First-principles data

DFT-PBE gives Sm2SiO4Te (space group P4/nbm) (remark: 4f moments left out) a magnetic moment per formula unit of 0.00 μB.

DFT-r2SCAN predicts that GdNbN2 (space group P6_3/mmc) has a total spin moment of 7.0 μB per formula unit.

DFT-r2SCAN gives CsRb2CrF6 (space group Fm-3m) (remark: another spin order may be lower) a net moment per formula unit of 3.0 μB.

DFT-r2SCAN gives GdMoO5 (space group P2_1/c) (remark: the magnetic order is undecided) a total magnetic moment per formula unit of 0.00 μB.

rVV10 predicts that V2S3Se (space group Pm) has a magnetic moment of 1.73 μB/formula unit.

DFT-PBEsol predicts that Co2AlCu (space group P4mm) (remark: another spin order may be lower) has a magnetic moment of 2.56 μB/formula unit.

DFT-r2SCAN predicts that Ni2Pd9Cu (space group P4/mmm) has a total spin moment of 4.63 μB per formula unit.

DFT-r2SCAN gives potassium silicofluoride (space group P-3m1) a total magnetic moment of 0.00 μB/formula unit.

DFT-HSE06 predicts that Mn5Fe2Ni7 (space group P4/mmm) (remark: another spin order may be lower) has a magnetic moment per formula unit of 33.42 μB.

DFT-r2SCAN gives RbScCo2F10 (space group Pmma) a total magnetic moment of 0.00 μB per formula unit.

rVV10 gives C6H14Cl4CoAs2 (space group P21/c) (remark: another spin order may be lower) a magnetic moment of 3.00 μB per formula unit.

DFT-PBE predicts that stannous oxide (space group R-3) has a net magnetic moment of 0.00 μB per formula unit.